Calculated properties

Calculations on the barium silver selenide Ba₂Ag₂Se₃ in C2/m with r²SCAN+rVV10 yield a ratio of bulk to shear moduli (K/G) of 2.26, a longitudinal sound velocity vL of 3.47 km/s, a shear wave velocity of 1.83 km/s, a mean sound speed of 2.05 km/s, a Debye temperature (ΘD) of 201 K and a minimum lattice thermal conductivity of 0.43 W/m-K. With HSE, we obtain for the iron indium neptunium oxide FeInNpO₆ in P4₂nm a largest sphere-integrated Fe moment magnitude of 4.06 μ_B and a largest sphere-integrated Np moment magnitude of 1.13 μ_B. With MACE-MPA-0 (machine-learned potential), we obtain for the tantalum tungsten niobium carbide TaWNbC₃ in P3m1 a lowest zone-centre optic mode frequency (negative when imaginary) of -28.35 cm⁻¹. With r²SCAN+rVV10, we obtain for CaTh2N3F in R-3m a heat of formation of -2.3 eV atom⁻¹. Calculations on FeZn in Pmma with r²SCAN yield a Fermi-level density of states of 0.41 per eV per atom. Calculations on GaIn₂Te₂Se in P-3m1 ((11-20) biaxial strain, ε = -1.5%) with LDA yield a volume per atom of 25 Å³ per atom. Calculations on the (110) GaZn₂O₂N surface in Cmc2₁ (terminated by ZnO over ZnO, from the bulk band edges) with r²SCAN yield a surface EA of 4.4 eV. With r²SCAN, we obtain for the holmium nickel germanide HoNi₂Ge₂ in I4/mmm an imaginary part of the interband dielectric function at 0.5 eV of 54, an imaginary part of the interband dielectric function at 0.75 eV of 32, an imaginary part of the interband dielectric function at 1 eV of 21, an imaginary part of the interband dielectric function at 1.25 eV of 13, an imaginary part of the interband dielectric function at 1.5 eV of 11 and an imaginary part of the interband dielectric function at 2 eV of 9.1. With r²SCAN+rVV10, we obtain for (SeCl3)(AsF6) in P21/c an As–F nearest-neighbor distance of 1.72 Å and a Se–Cl nearest-neighbor distance of 2.12 Å. Calculations on intermetallic Y₂Ni₂Sn in Immm with r²SCAN+rVV10 yield a D(E) averaged from about 0.2 eV below to about 0.2 eV above EF of 0.664 states/eV per atom. Calculations on LaCaAsS in R3m with r²SCAN yield a powder d_eff of 21.5 pm/V, a max. d_SHG (all polarizations parallel) of 33.6 pm/V and a Miller δ of 0.061 pm/V. With GGA-PBEsol, we obtain for the rubidium chloride RbCl₂ in I4/mmm ((110) plane strained biaxially by +3%, remaining dimensions unchanged) a CBM effective mass of 1.26 m_0. Calculations on the strontium copper zinc fluoride SrCuZnF₆ in C2 with r²SCAN+U yield a mean Bader effective charge QB of Sr of 1.76 e, a mean Bader effective charge QB of Cu of 1.45 e, a mean Bader effective charge QB of Zn of 1.51 e and a mean Bader effective charge QB of F of -0.79 e. With RPBE, we obtain for the barium terbium niobium oxide Ba₂TbNbO₆ in I4/m a heat of formation of -2.9 eV atom⁻¹. With PET-MAD-S 1.6 (machine-learned potential), we obtain for intermetallic CaTi₂Ir₃ in P4/mmm a stiffness matrix element C44 of 58.63 GPa, an isotropic Poisson ratio (VRH) of 0.301, a polycrystalline P-wave velocity of 4.474 km/s, an aggregate shear-wave velocity VS of 2.386 km/s and a Debye temperature from elastic constants of 310.4 K. With r²SCAN, we obtain for the lithium calcium platinum oxide LiCa₃PtO₆ in R-3c a mean Bader effective charge QB of Li of 0.90 e, a mean Bader effective charge QB of Ca of 1.59 e, a mean Bader effective charge QB of Pt of 1.69 e and a mean Bader effective charge QB of O of -1.23 e.